BiNiSbO$_{6}$ (P4$_{2}$nm) by r2SCAN+U => critical temperature for antiferromagnetic order 2.8 K, molecular-field ordering temperature 33 K, Weiss temperature -25 K
MgMnScS$_{4}$ (C2/c) by r2SCAN => critical temperature for antiferromagnetic order 96 K, molecular-field ordering temperature 142 K, Weiss temperature 17 K, magnon bandwidth W 31 meV, maximum magnon velocity 9.4 km/s, slowest magnon speed 4.2 km/s
RbGd$_{2}$CuS$_{4}$ (Cmcm) by r2SCAN => critical temperature for antiferromagnetic order 9.1 K, molecular-field ordering temperature 14 K, Weiss temperature -18 K, magnon bandwidth W 1.1 meV, maximum magnon velocity 0.57 km/s, slowest magnon speed 0.33 km/s
Ni$_{5}$(TeO$_{3}$)$_{4}$Br$_{2}$ (C2/c) by r2SCAN+U+rVV10 => critical temperature for antiferromagnetic order 17 K, molecular-field ordering temperature 37 K, Weiss temperature -16 K, magnon bandwidth W 13 meV, maximum magnon velocity 1.6 km/s, slowest magnon speed 1.1 km/s
RbPd$_{2}$F$_{5}$ (Imma) by r2SCAN => critical temperature for antiferromagnetic order 46 K, molecular-field ordering temperature 94 K, Weiss temperature -55 K, magnon bandwidth W 32 meV, maximum magnon velocity 13 km/s, slowest magnon speed 0.93 km/s
YFeF$_{6}$ (Fm-3m) by r2SCAN+U => critical temperature for antiferromagnetic order 6.1 K, molecular-field ordering temperature 8.3 K, Weiss temperature -10 K, magnon bandwidth W 0.95 meV
PdInIrO$_{6}$ (P-31c) by r2SCAN => critical temperature for antiferromagnetic order 162 K, molecular-field ordering temperature 270 K, Weiss temperature 257 K, magnon bandwidth W 108 meV, maximum magnon velocity 6.1 km/s
Sc$_{3}$Zr$_{2}$Zn (P4/mmm) by r2SCAN (remark: The state that began with all its spins parallel has lost its moments, and lies 5.1 meV per spin above this order in r2SCAN, which is far less than parallel spins do in the model. So its spins don't follow the model, and none of these values can be relied on) => critical temperature for antiferromagnetic order 137 K, molecular-field ordering temperature 179 K, magnon bandwidth W 213 meV
Fe(SeO$_{4}$)F (C2/c) by r2SCAN+U => critical temperature for antiferromagnetic order 86 K, molecular-field ordering temperature 215 K, Weiss temperature -259 K
Sr$_{2}$Fe(BO$_{3}$)$_{2}$ (C2/m) by r2SCAN+U => critical temperature for antiferromagnetic order 7.3 K, molecular-field ordering temperature 24 K, Weiss temperature -29 K
CrTaO$_{4}$ (C2/m) by r2SCAN+U => critical temperature for antiferromagnetic order 29 K, molecular-field ordering temperature 69 K, Weiss temperature 60 K
BaTcO$_{4}$ (I4$_{1}$/a) by r2SCAN => critical temperature for antiferromagnetic order 3.8 K, molecular-field ordering temperature 6.1 K, Weiss temperature -5.0 K, magnon bandwidth W 6.7 meV, maximum magnon velocity 2.0 km/s, slowest magnon speed 0.81 km/s
SrCrO3 (P21/m) by r2SCAN => critical temperature for antiferromagnetic order 221 K, molecular-field ordering temperature 332 K, Weiss temperature -131 K, magnon bandwidth W 127 meV, maximum magnon velocity 30 km/s [observed: SrCrO3 (tetragonal perovskite, P4/mmm): Néel temperature 40 K (approximate; minority tetragonal phase)]
RbMn3O6 (C2/m) by r2SCAN+U => critical temperature for antiferromagnetic order 51 K, molecular-field ordering temperature 131 K, Weiss temperature 41 K, magnon bandwidth W 30 meV, maximum magnon velocity 2.3 km/s, slowest magnon speed 0.30 km/s
CeAc$_{2}$NiO$_{6}$ (C2/m) by r2SCAN+U => critical temperature for antiferromagnetic order 7.2 K, molecular-field ordering temperature 8.6 K, Weiss temperature 4.0 K, magnon bandwidth W 3.8 meV, maximum magnon velocity 0.85 km/s, slowest magnon speed 0.68 km/s
ZrVO$_{4}$ (Cmmm) by r2SCAN+U => critical temperature for antiferromagnetic order 15 K, molecular-field ordering temperature 74 K, Weiss temperature 68 K, magnon bandwidth W 84 meV, maximum magnon velocity 2.9 km/s
ScCo$_{2}$Ga (P4/mmm) by r2SCAN (remark: The state that began with all its spins parallel has moments of quite other sizes, and lies 42 meV per spin above this order in r2SCAN, which is far less than in the model. So its spins don't follow the model, and none of these values can be relied on) => critical temperature for antiferromagnetic order 759 K, molecular-field ordering temperature 928 K, magnon bandwidth W 987 meV, maximum magnon velocity 160 km/s